Within PET-OMat-S (machine-learned potential), orthorhombic Hf4Zr2AlAs2 (Amm2) is found to have a unit-cell volume (18 atoms) of 359.1 Å³. Within DFT (PBEsol), Rb2TeCl4Br2 (I4/mmm) is found to have a unit cell volume (Z = 2) of 562.4 Å³. Within rev-vdW-DF2, Pt2GaBi (Pmmn) is found to have a cell volume of 163.8 Å³ and a number of atoms in the cell of 8. Within DFT (PBE), monoclinic Ga5N2P2As (Cm) is found to have a conventional cell volume (Z = 2) of 344.4 Å³. hexagonal TiWSi (P-62m) was studied in RPBE, where its volume of the conventional unit cell (Z = 3) equals 139.2 Å³. Within DFT (PBE), monoclinic Al2In2BP5 (Cm) is found to have a unit cell volume (20 atoms) of 413.3 Å³. tetragonal Na6O2BrI (P4/mmm) was studied in DFT (PBE), where its unit cell volume equals 204.3 Å³, its number of formula units Z equals 1 and its volume per atom equals 20.43 Å³. rhombohedral YNiAl4Ge2 (R-3m) was studied in DFT (PBE), where its cell volume V (hexagonal axes, 24 atoms) equals 450.7 Å³.